crystal	symmetry	method	result
triclinic ZnAl2SeS3	P1, no. 1	r²SCAN	elastic tensor component C11 73.2 GPa; elastic tensor component C12 35.1 GPa; elastic tensor component C13 39.9 GPa; elastic tensor component C22 71.8 GPa; elastic tensor component C23 39.5 GPa; elastic tensor component C33 78.5 GPa
HfS2	P21/m	r²SCAN	elastic tensor component C46 16.4 GPa